Calculated properties

Compound & Symmetry & Theory & Result \\
\hline
Ag3NbTe4 & P-43m & r2SCAN and r2SCAN+rVV10 & maximum polar LO phonon wavenumber 236 cm^-1 \\
NbVSe₄ & P6̄m2, hexagonal & r2SCAN+rVV10 & total solar absorptance of an opaque surface 64 %; T_lum (film thickness 10 nm) 43 %; hyperbolic bandwidth 0.00 eV; avg. Im ε_inter for λ from 800 to 2500 nm 5.0 \\
Ni₅Ir & P6̄2m, hexagonal & DFT-PBEsol & majority-spin plasma energy 3.1 eV; density of states at the Fermi energy in the majority spin channel 0.54 per eV per atom; electron-phonon coupling strength in the majority-spin channel 0.25; transport EPC parameter in the majority spin channel 0.27; minority-spin plasma energy 2.3 eV; minority-spin electronic density of states N_↓(EF) 1.76 per eV per atom \\
BaYIn & P4/nmm, tetragonal & DFT-r2SCAN & average volume per atom 37.8 Å³/atom \\
Tb₄PdGa₁₂ & Im3̄m, cubic & DFT-r2SCAN & electron occupation of the 4p subshell per gallium atom 2.0; occupied Ga 4p band centre relative to EF -3.42 eV \\
Y3Mg3IrCu2 & P-62m & DFT-r2SCAN & optical dielectric constant (real part, 633 nm) -8.9; optical dielectric constant (imaginary part, 633 nm) 15 \\
Pt₁₅ZnSn₄ & P4/mmm, tetragonal & DFT-r2SCAN & Fermi-level DOS including spin-orbit effects 0.37 per eV per atom \\
HfTaN₃ & Pnma, orthorhombic & DFT-r2SCAN & average volume per atom 10.5 Å³/atom \\